Computed values

Compound  Space group  measured  Theory  Result
VCrRu  P4/nmm, #129  -  DFT (r2SCAN)  convex hull distance ΔE<sub>hull</sub> 98 meV/atom; cohesive energy (E<sub>coh</sub>) 4.94 eV per atom; density of states at the Fermi level 0.54 per eV per atom; bare electronic specific heat coefficient γ 3.84 mJ/(mol K²); D<sub>calc</sub> 8.57 g/cm^3
Ag<sub>4</sub>In<sub>2</sub>Ga<sub>5</sub>  Immm, #71  -  DFT (r2SCAN)  convex hull distance ΔE<sub>hull</sub> 92 meV/atom; cohesive energy (E<sub>coh</sub>) 2.71 eV per atom; density of states at the Fermi level 0.30 per eV per atom; bare electronic specific heat coefficient γ 7.8 mJ/(mol K²); D<sub>calc</sub> 7.90 g/cm^3
Pt<sub>2</sub>AuGa<sub>2</sub>  P4/mbm, #127  -  DFT (r2SCAN)  convex hull distance ΔE<sub>hull</sub> 69 meV/atom; cohesive energy (E<sub>coh</sub>) 4.59 eV per atom; density of states at the Fermi level 0.21 per eV per atom; bare electronic specific heat coefficient γ 2.45 mJ/(mol K²); D<sub>calc</sub> 15.36 g/cm^3; SOC-corrected formation energy -0.471 eV per atom
PtCrSbO<sub>6</sub>  P4<sub>2</sub>nm, #102  -  r²SCAN+U  vib. entropy (50 K) 5.4 J/(mol K); vib. entropy (100 K) 27.9 J/(mol K); vib. entropy (200 K) 87.3 J/(mol K); vib. entropy (298 K) 142.2 J/(mol K); vib. entropy (600 K) 270.9 J/(mol K); vib. entropy (1000 K) 378.0 J/(mol K)
In<sub>4</sub>Ni<sub>4</sub>BiSb<sub>3</sub>  P-43m, #215  -  PBEsol+DMFT  linear specific heat coefficient γ 10.96 mJ/(mol K²)
Li<sub>2</sub>MgNiO<sub>4</sub>  P2/c, #13  -  r²SCAN, harmonic  r2SCAN first phonon gap ω<sub>top</sub>/ω<sub>bottom</sub> (no gap = 1) 1; DFT-r2SCAN zero point energy 77.2 meV/atom; vibrational entropy S<sub>vib</sub> at 298 K (r2SCAN) 107.2 J/(mol K); volumetric heat capacity at 298 K in the harmonic approximation (r2SCAN) 3.53 MJ/(m³·K)
Ag2HgGeTeS3  Cm  -  r²SCAN+rVV10  Cv (T = 50 K) 84.8 J/(mol K); Cv (T = 100 K) 132.8 J/(mol K); Cv (T = 200 K) 174.4 J/(mol K); Cv (T = 298 K) 187.2 J/(mol K); Cv (T = 600 K) 196.0 J/(mol K); Cv (T = 1000 K) 198.4 J/(mol K)
ScZr<sub>2</sub>Al<sub>6</sub>  P6/mmm, #191  -  DFT (r2SCAN)  convex hull distance ΔE<sub>hull</sub> 80 meV/atom; cohesive energy (E<sub>coh</sub>) 4.61 eV per atom; density of states at the Fermi level 0.34 per eV per atom; bare electronic specific heat coefficient γ 7.11 mJ/(mol K²); D<sub>calc</sub> 3.99 g/cm^3
Mg(NO<sub>3</sub>)<sub>2</sub>·2H<sub>2</sub>O  P2<sub>1</sub>/c, #14  -  r²SCAN+rVV10  vib. entropy (50 K) 16 J/(mol K); vib. entropy (100 K) 61 J/(mol K); vib. entropy (200 K) 153 J/(mol K); vib. entropy (298 K) 226 J/(mol K); vib. entropy (600 K) 399 J/(mol K); vib. entropy (1000 K) 550 J/(mol K)
PdInTe<sub>4</sub>  C2/m, #12  -  r²SCAN+rVV10  convex hull distance ΔE<sub>hull</sub> 76 meV/atom; cohesive energy (E<sub>coh</sub>) 3.13 eV per atom; density of states at the Fermi level 0.46 per eV per atom; bare electronic specific heat coefficient γ 6.48 mJ/(mol K²); D<sub>calc</sub> 7.41 g/cm^3; SOC-corrected formation energy -0.279 eV per atom
ScFe<sub>2</sub>BP  I4mm, #107  -  DFT (r2SCAN)  convex hull distance ΔE<sub>hull</sub> 143 meV/atom; cohesive energy (E<sub>coh</sub>) 5.27 eV per atom; density of states at the Fermi level 0.41 per eV per atom; bare electronic specific heat coefficient γ 4.80 mJ/(mol K²); D<sub>calc</sub> 5.48 g/cm^3
Sr<sub>4</sub>YbF<sub>10</sub>  I4/mmm, #139  -  DFT (r2SCAN)  convex hull distance ΔE<sub>hull</sub> 5 meV/atom; cohesive energy (E<sub>coh</sub>) 5.39 eV per atom; density of states at the Fermi level 0.14 per eV per atom; bare electronic specific heat coefficient γ 5.0 mJ/(mol K²); D<sub>calc</sub> 5.01 g/cm^3; SOC-corrected formation energy -4.184 eV per atom
Nb<sub>2</sub>WMoCo<sub>8</sub>  P3m1, #156  -  PBEsol+DMFT  linear specific heat coefficient γ 63.42 mJ/(mol K²)
BaGeSiS<sub>4</sub>  P2<sub>1</sub>/m, #11  -  r²SCAN+rVV10  Cv (T = 50 K) 49.7 J/(mol K); Cv (T = 100 K) 94.5 J/(mol K); Cv (T = 200 K) 137.2 J/(mol K); Cv (T = 298 K) 154.0 J/(mol K); Cv (T = 600 K) 168.7 J/(mol K); Cv (T = 1000 K) 172.2 J/(mol K)
ZrNbNiSi2  C2/m  -  DFT (r2SCAN)  convex hull distance ΔE<sub>hull</sub> 43 meV/atom; cohesive energy (E<sub>coh</sub>) 6.07 eV per atom; density of states at the Fermi level 0.48 per eV per atom; bare electronic specific heat coefficient γ 5.65 mJ/(mol K²); D<sub>calc</sub> 6.60 g/cm^3
β-cristobalite silica (SiO2)  I-42d, #122  SiO2 (amorphous): heat capacity = 45 J/(mol K) (300 K); SiO2 (amorphous, fused silica): linear thermal expansion coefficient = 0.54 10⁻⁶/K (fibre); SiO2 (low quartz, P3121): linear thermal expansion coefficient = 14 10⁻⁶/K (along c, 273 to 833 K); SiO2 (phase not stated): standard entropy = 41.5 J/(mol K) (298 K); SiO2 (quartz, P3121): linear thermal expansion coefficient = 14 10⁻⁶/K (in the basal plane, typical value), Grüneisen parameter = 0.675 (298 K)  DFT (r2SCAN)  average linear CTE at 300 K 9.634 ppm/K; linear thermal expansivity normal to the c-axis at 300 K 15.36 ppm/K; linear expansion coefficient α<sub>∥c</sub> at 300 K -1.808 ppm/K; Grüneisen parameter at 300 K 0.407; heat capacity at constant pressure (300 K) 44.28 J/(mol K); entropy at 298.15 K 40.59 J/(mol K)